First-principles data

Calculations on NdOI (space group P4/nmm, tetragonal) with MACE-MPA-0+D3(BJ) (machine-learned potential) yield a cell volume V (6 atoms) of 147.5 Å³ and a volume per atom of 24.58 Å³. With PBEsol+U, we obtain for Cd3ZnTe4 (space group P-43m, cubic) a cell volume V of 261.8 Å³, a number of atoms in the cell of 8 and a volume per atom of 32.72 Å³. Calculations on Ni2CoAl3 (space group P3m1, trigonal) with r²SCAN yield a cell volume V of 75.51 Å³ and a number of formula units Z of 1. Calculations on InAlO3 (space group R3c) with MACE-MPA-0 (machine-learned potential) yield a cell volume V (hexagonal axes, Z = 6) of 316.6 Å³. With rev-vdW-DF2, we obtain for W2AlGaS8 (space group Cm, monoclinic) a cell volume V of 448.9 Å³ and a number of atoms in the cell of 24. Calculations on Ba2Sn2Te (space group R-3m, rhombohedral) with r²SCAN yield a cell volume V (hexagonal axes, 30 atoms) of 1166 Å³. Calculations on HfSnO4 (space group Cmmm) with r²SCAN yield a cell volume V (12 atoms) of 147.2 Å³. Calculations on SrCo4O8 (space group R-3m) with r²SCAN yield a cell volume V (hexagonal axes) of 473.9 Å³ and a number of formula units Z of 3. With PET-OMat-S (machine-learned potential), we obtain for CdIn4P4Se (space group R3m) a cell volume V (hexagonal axes) of 812.4 Å³, a number of formula units Z of 3 and a volume per atom of 27.08 Å³. Calculations on φ-AgIn2 (space group I4/mcm) with SevenNet-0 (machine-learned potential) yield a cell volume V (Z = 4) of 282.7 Å³. Calculations on tungsten ditelluride (space group Pmn21, orthorhombic) with r²SCAN+rVV10 yield a cell volume V (Z = 4) of 316.0 Å³. Calculations on IrSiTe (space group P21/c, monoclinic) with r²SCAN yield a cell volume V of 233.3 Å³, a number of formula units Z of 4 and a volume per atom of 19.44 Å³. Calculations on TiWCB (space group R3m) with GGA-PBEsol yield a cell volume V (hexagonal axes, 12 atoms) of 125.5 Å³. Calculations on Ca2MgF6 (space group I4/mmm, tetragonal) with WC yield a cell volume V (18 atoms) of 220.8 Å³. With PW91, we obtain for Ba3Hf2ZrO9 (space group P-3m1, trigonal) a cell volume V of 223.9 Å³ and a number of atoms in the cell of 15. Calculations on SnGeSi2O8 (space group P3) with GGA-PBE yield a cell volume V (12 atoms) of 220.1 Å³ and a volume per atom of 18.34 Å³. Calculations on Ag2HgSiSe4 (space group Pmn21) with GGA-PBEsol yield a cell volume V of 401.4 Å³ and a number of atoms in the cell of 16. With r²SCAN, we obtain for tellurium trioxide (space group R-3c, rhombohedral) a cell volume V (hexagonal axes) of 277.0 Å³ and a number of atoms in the cell of 24. With r²SCAN, we obtain for FeGe3O7(OH) (space group Pm, monoclinic) a cell volume V (Z = 1) of 117.4 Å³. With GGA-PBEsol, we obtain for InAl2As3 (space group I-4m2, tetragonal) a cell volume V (12 atoms) of 293.7 Å³ and a volume per atom of 24.48 Å³. Calculations on BiAuS2 (space group C2/c, monoclinic) with r²SCAN+rVV10 yield a cell volume V (Z = 4) of 400.5 Å³. Calculations on Ca3RhBi3 (space group P-3m1) with r²SCAN yield a cell volume V of 2069 Å³, a number of formula units Z of 10 and a volume per atom of 29.56 Å³. Calculations on InGa2Al2P5 (space group R3m, rhombohedral) with r²SCAN yield a cell volume V (hexagonal axes, 30 atoms) of 641.6 Å³. With r²SCAN, we obtain for Ni4Pt5 (space group C2/m, monoclinic) a cell volume V (18 atoms) of 241.9 Å³.